DFT results

hybrid DFT (HSE06) gives YMoN3 (space group No. 11) a computed min. direct gap of 1.86 eV and a computed E_g^SOC of 1.82 eV. hybrid DFT (HSE06) gives CaNb2O6 (space group Pbam) a computed min. direct gap of 4.55 eV and a computed E_g^SOC of 4.16 eV. r²SCAN+rVV10 gives BiSbCl (space group C2/m) a computed min. direct gap of 0.83 eV and a computed E_g^SOC of 0.37 eV. r²SCAN+rVV10 predicts that Li2PbGeCl6 (space group No. 146) has a computed min. direct gap of 4.15 eV and a computed E_g^SOC of 3.48 eV. r²SCAN+rVV10 gives Cs2KRuCl6 (space group No. 225) a computed min. direct gap of 0.68 eV. hybrid DFT (HSE06) gives C4H7NO6 (space group No. 14) a computed min. direct gap of 5.27 eV and a computed E_g^SOC of 5.06 eV. hybrid DFT (HSE06) gives Cs4SBrF (space group No. 11) a computed min. direct gap of 2.74 eV and a computed E_g^SOC of 2.72 eV. hybrid DFT (HSE06) predicts that C7H7ClN2 (space group P-1) has a computed min. direct gap of 4.63 eV and a computed E_g^SOC of 4.47 eV. r²SCAN+U gives Cu[B(OH)4]Cl (space group P4/n) a computed min. direct gap of 2.42 eV. hybrid DFT (HSE06) predicts that Rb4Cd7In3Sb13 (space group No. 160) has a computed min. direct gap of 1.15 eV. hybrid DFT (HSE06) gives Ca5SnSe6 (space group No. 12) a computed min. direct gap of 2.89 eV, a computed E_g^SOC of 2.53 eV and a computed minimum direct band gap with spin-orbit coupling of 2.87 eV. hybrid DFT (HSE06) gives SrV4O10 (space group No. 8) a computed min. direct gap of 1.69 eV. hybrid DFT (HSE06) gives RbAlUS4 (space group No. 2) a computed min. direct gap of 2.34 eV. PBE0 predicts that GaBr3 (gallium(III) bromide) (space group No. 14) has a computed min. direct gap of 5.59 eV. hybrid DFT (HSE06) gives Fe2V4O13 (iron tetrapolyvanadate) (space group No. 14) a computed min. direct gap of 3.59 eV. DFT (r2SCAN) predicts that Na2CuScF7 (space group No. 62) has a computed min. direct gap of 1.38 eV. hybrid DFT (HSE06) gives K2Na2HgSb2 (space group No. 166) a computed min. direct gap of 1.40 eV, a computed E_g^SOC of 1.22 eV and a computed minimum direct band gap with spin-orbit coupling of 1.22 eV. hybrid DFT (HSE06) gives ZnRe2O8 (zinc perrhenate) (space group No. 164) a computed min. direct gap of 5.65 eV. hybrid DFT (HSE06) predicts that K3ZnMn2F9 (space group No. 164) has a computed min. direct gap of 4.94 eV. hybrid DFT (HSE06) gives Bi2MgCrO6 (space group P-1) a computed min. direct gap of 1.51 eV. hybrid DFT (HSE06) predicts that KTl3In2Br6 (space group C2/m) has a computed min. direct gap of 2.61 eV, a computed E_g^SOC of 2.46 eV and a computed minimum direct band gap with spin-orbit coupling of 2.48 eV. DFT (r2SCAN) predicts that Li2AgAsS4 (space group No. 121) has a computed min. direct gap of 2.15 eV. hybrid DFT (HSE06) predicts that Rb4AsBr (space group C2/c) has a computed min. direct gap of 0.49 eV, a computed E_g^SOC of 0.27 eV and a computed minimum direct band gap with spin-orbit coupling of 0.46 eV. hybrid DFT (HSE06) gives Ti2SnO6 (space group No. 162) a computed min. direct gap of 3.97 eV, a computed E_g^SOC of 3.47 eV and a computed minimum direct band gap with spin-orbit coupling of 3.97 eV. hybrid DFT (HSE06) gives NaCe2Ag3S6 (space group C2/m) a computed min. direct gap of 1.44 eV, a computed E_g^SOC of 1.33 eV and a computed minimum direct band gap with spin-orbit coupling of 1.35 eV. hybrid DFT (HSE06) gives Al4GeO8 (space group No. 12) a computed min. direct gap of 5.99 eV and a computed E_g^SOC of 5.93 eV. hybrid DFT (HSE06) predicts that C7H6BNO2 (space group No. 14) has a computed min. direct gap of 4.61 eV and a computed E_g^SOC of 4.38 eV. When TiTe3O8 (Ia-3) is measured, the density is 5.57 g/cm³ (winstanleyite, measured specific gravity). hybrid DFT (HSE06) predicts that TiTe3O8 (space group Ia-3) has a computed min. direct gap of 4.19 eV, a computed E_g^SOC of 4.12 eV, a ρ of 5.39 g/cm3 and a decomposition energy (negative if stable) of -6 meV per atom. hybrid DFT (HSE06) gives AgSe2Cl (space group P21/c) a computed min. direct gap of 2.36 eV and a computed E_g^SOC of 2.29 eV. hybrid DFT (HSE06) gives Sr2ScRuO6 (space group No. 12) a computed min. direct gap of 2.28 eV, a ρ of 5.52 g/cm3 and a decomposition energy (negative if stable) of -54 meV per atom. hybrid DFT (HSE06) predicts that Sr2Bi2Se5 (space group No. 164) has a computed min. direct gap of 1.41 eV. Experiment gives HgIn2Te4 (I-4) a band gap of 0.86 eV (defect chalcopyrite (uncertain), 298 K). evGW0 predicts that defect chalcopyrite HgIn2Te4 (on the r2SCAN+rVV10 structure) has a computed min. direct gap of 1.52 eV.